DFT results

* rock-salt lutetium monotelluride: r²SCAN+rVV10 shear modulus μ 24.3 GPa, Young's modulus 65.9 GPa, Poisson ratio 0.35, D_calc 9.35 g cm⁻³, bulk modulus 75.2 GPa, universal anisotropy index A^U 15
* AuBaGe3Sr (Fmmm, #69): DFT-r2SCAN nearest-neighbour Ge–Ge distance 2.46 Å, nearest-neighbour bond length d(Au–Ge) 2.53 Å, nearest-neighbour bond length d(Sr–Ge) 3.44 Å, nearest-neighbour bond length d(Ba–Ge) 3.50 Å
* B3 zinc oxide, Tm at the Zn position (Tm_Zn), Δμ at the growth limit of lowest defect ΔH_f: r²SCAN with HSE06 band edges (remark: further charges may be stable) ΔE_f(q = +1) with the Fermi energy at the VBM -1.25 eV, ΔE_f(q = 0) with the Fermi energy at the VBM 1.12 eV
* Ba2LaO6W (P21/c, #14): r²SCAN+U magnitude of the spin contribution to the tungsten magnetic moment in the presence of SOC 0.42 μB, net spin magnetisation including spin-orbit coupling 0.97 μB per formula unit